Simulation summary

At the r²SCAN+rVV10 level, TlZnAsO4 in P2_1, no. 4 shows a unit-cell volume of 438.2 Å³, a number of atoms in the cell of 28 and a volume per atom of 15.65 Å³.
According to PET-OMAD-S (machine-learned potential), Cs2Pb2Cl3Br3 in P4mm, no. 99 has a unit-cell volume (10 atoms) of 383.6 Å³.
According to DFT (PBEsol), BN in F-43m has a unit-cell volume of 46.94 Å³ and a number of atoms in the cell of 8.
At the r²SCAN+U level, Li4Fe2Zr2O9 in P-1, no. 2 shows a unit-cell volume of 180.9 Å³, a number of formula units Z of 1 and a volume per atom of 10.64 Å³.
According to PET-OMat-S (machine-learned potential), DyLuZn17 in R3m, no. 160 has a unit-cell volume (hexagonal axes, Z = 3) of 910.5 Å³.
According to PET-MAD-S 1.6 (machine-learned potential), Zn2Pb2As3P in R3m, no. 160 has a unit-cell volume (hexagonal axes) of 623.2 Å³ and a number of atoms in the cell of 24.
According to PET-OMAD-S (machine-learned potential), L12 ZrPt3 in Pm-3m, no. 221 has a unit-cell volume (4 atoms) of 63.74 Å³.
According to RPBE+D3, InGaSb2 in P3m1 has a unit-cell volume of 131.1 Å³, a number of atoms in the cell of 4 and a volume per atom of 32.77 Å³.
According to DFT (PBEsol), AgAu in Pmma, no. 51 has a unit-cell volume (4 atoms) of 67.11 Å³.
At the vdW-DF3-opt2 level, BaMn2P2 in I4/mmm, no. 139 shows a unit-cell volume (10 atoms) of 180.8 Å³ and a volume per atom of 18.08 Å³.
At the GAM level, NbO2F in Imma, no. 74 shows a unit-cell volume of 246.7 Å³, a number of atoms in the cell of 16 and a volume per atom of 15.42 Å³.
According to DFT (r2SCAN), BaPt2Zn in R-3m, no. 166 has a unit-cell volume (hexagonal axes) of 286.6 Å³ and a number of atoms in the cell of 12.
According to vdW-DF-cx, HfZr2V2N5 in R-3m, no. 166 has a unit-cell volume (hexagonal axes) of 316.3 Å³ and a number of atoms in the cell of 30.
At the r²SCAN+rVV10 level, Y3NCl6 in P-1 shows a unit-cell volume (Z = 2) of 485.2 Å³.
According to MACE-MPA-0 (machine-learned potential), VFeGaC in P6_3mc, no. 186 has a unit-cell volume of 90.78 Å³ and a number of atoms in the cell of 8.
At the DFT (PBEsol) level, Na3In3Te2Se4 in R3m, no. 160 shows a unit-cell volume (hexagonal axes) of 927.7 Å³ and a number of formula units Z of 3.
At the DFT (PBEsol) level, LaCuTe in P4/nmm, no. 129 shows a unit-cell volume (Z = 2) of 157.0 Å³.
At the hybrid DFT (HSE06) level, Hf4Zr2S3 in P-1, no. 2 shows a unit-cell volume (Z = 1) of 175.9 Å³.
At the r²SCAN+rVV10 level, NaPH2S4 in P2_1, no. 4 shows a unit-cell volume of 627.2 Å³ and a number of formula units Z of 4.
According to SevenNet-l3i5 (machine-learned potential), AuBSe2 in I-42d, no. 122 has a unit-cell volume (16 atoms) of 316.7 Å³ and a volume per atom of 19.80 Å³.
At the r²SCAN+U level, PrCoO3 in Cmcm, no. 63 shows a unit-cell volume of 883.8 Å³, a number of atoms in the cell of 60 and a volume per atom of 14.73 Å³.
At the PET-OMAD-S (machine-learned potential) level, Ni3Cu3Sn2 in Pmm2 shows a unit-cell volume (Z = 1) of 104.1 Å³.
According to DFT (r2SCAN), InWO in P-3, no. 147 has a unit-cell volume (72 atoms) of 1236 Å³.
According to AM05, MoMn2Al in Fm-3m, no. 225 has a unit-cell volume (Z = 4) of 197.0 Å³ and a volume per atom of 12.31 Å³.
At the DFT (PBE) level, NpMgGe in P4/nmm, no. 129 shows a unit-cell volume of 133.2 Å³, a number of formula units Z of 2 and a volume per atom of 22.20 Å³.
At the DFT (PBEsol) level, fluorite-type LuH2 shows a unit-cell volume of 122.2 Å³ and a number of atoms in the cell of 12.
At the DFT (r2SCAN) level, Ti2NbPt in Fm-3m, no. 225 shows a unit-cell volume (16 atoms) of 254.0 Å³.
At the DFT (PBEsol) level, NaInBi in P1, no. 1 shows a unit-cell volume (6 atoms) of 189.7 Å³.
At the MACE-MPA-0 (machine-learned potential) level, LuS2 in C2/m shows a unit-cell volume (12 atoms) of 262.3 Å³ and a volume per atom of 21.85 Å³.
According to PET-OMat-S (machine-learned potential), La3RuSn in Pm-3m, no. 221 has a unit-cell volume of 162.3 Å³, a number of atoms in the cell of 5 and a volume per atom of 32.46 Å³.
According to hybrid DFT (HSE06), MgCoGe in P4/nmm, no. 129 has a unit-cell volume (6 atoms) of 90.94 Å³.
According to DFT (r2SCAN), MgPt2Ge in P63/mmc has a unit-cell volume (8 atoms) of 133.0 Å³.